Q: What does DFT (r2SCAN) give for YZrNi2 (space group P21/m)?
A: The absorption of a small sphere in water (400 to 700 nm) is 15 μm²/μm³ and the absorption of a small sphere in water (700 to 1350 nm) is 5.6 μm²/μm³.

Task: estimate the DFT (r2SCAN) result for La2AuAl6Si4 (space group R-3m).
Answer: absorption of a small sphere in water (400 to 700 nm) 11 μm²/μm³ and absorption of a small sphere in water (700 to 1350 nm) 6.1 μm²/μm³